| Compound | Symmetry | Method | Result |
|---|---|---|---|
| In₇NAs₆ | R3m | DFT-r2SCAN | conventional cell volume (hexagonal axes) 1115 Å³; number of formula units Z 3 |
| Mg₂₄GaAl₁₅N₃₂ | P1 | r²SCANh | unit-cell volume 773.3 Å³; number of formula units Z 1; volume per atom 10.74 Å³ |
| Zr2FeGe2 | C2/m | DFT-r2SCAN | volume of the unit cell (Z = 4) 345.6 Å³ |
| potassium tantalate | Pm-3m | DFT-HSE06 | conventional cell volume 63.35 Å³; number of atoms in the cell 5 |
| KNbS₃ | R3m | DFT-r2SCAN | conventional cell volume (hexagonal axes) 358.2 Å³; number of formula units Z 3 |
| In₄GaAsPSb₃ | Cm | PET-OMAD-S (machine-learned potential) | cell volume (20 atoms) 599.7 Å³ |
| Ta3Nb4C7 | C2/m | MACE-MPA-0 (machine-learned potential) | conventional cell volume (Z = 2) 317.4 Å³ |
| tungsten diarsenide | C2/m | r²SCAN+rVV10 | volume of the conventional unit cell (Z = 4) 202.2 Å³ |
| dicobalt germanide | Pnma | DFT-PBEsol | unit cell volume 133.1 Å³; number of atoms in the cell 12; volume per atom 11.09 Å³ |
| Li₃Y₂AsP₂ | R-3m | r²SCAN+rVV10 | volume of the conventional unit cell (hexagonal axes) 434.4 Å³; number of atoms in the cell 24 |
| Al2PAsO8 | Cmmm | DFT-PBEsol | volume of the unit cell (24 atoms) 205.3 Å³ |
| CdSiSb2 | P4/mmm | SevenNet-0 (machine-learned potential) | cell volume (4 atoms) 97.01 Å³; volume per atom 24.25 Å³ |
| MgPb3S2Se2 | Pmm2 | HISS | cell volume 206.6 Å³; number of atoms in the cell 8 |
| Ag | Fm-3m | DFT (LDA) | volume of the unit cell 64.06 Å³; number of atoms in the cell 4 |
| HgZnO2 | I-42d | DFT-PBEsol | conventional cell volume 228.1 Å³; number of formula units Z 4 |
| Ca₂CO₄ | Pnma | r²SCAN+D3(BJ) | unit cell volume 336.5 Å³; number of formula units Z 4; volume per atom 12.02 Å³ |